Calculated properties

MoO3 (space group Cmcm, orthorhombic); r²SCAN+rVV10 (remark: has imaginary modes); phonon ω_min (imaginary modes negative): -289 cm-1; phonon cutoff frequency: 1071 cm-1; highest long-wavelength LO phonon frequency ωLO: 1071 cm-1
AgPdTeO6 (space group P-31c, trigonal); DFT (r2SCAN) (remark: has imaginary modes); phonon ω_min (imaginary modes negative): -54 cm-1
TlCr5S8 (space group C2/m); DFT (r2SCAN) (remark: has imaginary modes); phonon ω_min (imaginary modes negative): -21 cm-1; phonon cutoff frequency: 388 cm-1; highest long-wavelength LO phonon frequency ωLO: 384 cm-1
Ca2SnGeTe4 (space group P2/m, monoclinic); r²SCAN+rVV10 (remark: has imaginary modes); phonon ω_min (imaginary modes negative): -19 cm-1; phonon cutoff frequency: 222 cm-1; highest long-wavelength LO phonon frequency ωLO: 222 cm-1
NH4Ga(NH3)F4 (space group C2/m, monoclinic); r²SCAN+rVV10 (remark: has imaginary modes); phonon ω_min (imaginary modes negative): -316 cm-1; phonon cutoff frequency: 3580 cm-1
BaCa2WN4 (space group Pmn21); DFT (r2SCAN) (remark: has imaginary modes); phonon ω_min (imaginary modes negative): -27 cm-1; phonon cutoff frequency: 901 cm-1; highest long-wavelength LO phonon frequency ωLO: 898 cm-1
LaAg2F6 (space group C2/m); DFT (r2SCAN) (remark: has imaginary modes); phonon ω_min (imaginary modes negative): -19 cm-1
Sr3LaZnRuO8 (space group Amm2); DFT (r2SCAN) (remark: has imaginary modes); phonon ω_min (imaginary modes negative): -111 cm-1; phonon cutoff frequency: 773 cm-1
elpasolite Rb2KGaF6; DFT (r2SCAN) (remark: has imaginary modes); phonon ω_min (imaginary modes negative): -40 cm-1; phonon cutoff frequency: 549 cm-1
Ba2LaCu2VO8 (space group P4/mmm, tetragonal); DFT (r2SCAN) (remark: has imaginary modes); phonon ω_min (imaginary modes negative): -426 cm-1